We ran GFN1-xTB (tight binding) on ordered Sn0.5Ge0.5 (space group #186) and found that its cell volume V is 113.1 Å³ and its number of atoms in the cell is 4.
When ZnGa12As2Se13 (space group Cm) is calculated with r²SCAN, the cell volume V (Z = 2) is 1387 Å³.